Computed values

Crystal; Symmetry; Theory; Volume of the unit cell [Å³]; Number of formula units Z
SnSi₄; C2; GGA-PBE; 462.9; 4